[r²SCAN, from the Fermi surface] rhombohedral ZrY3N4 in R-3m: average Drude plasma frequency = 4.00 eV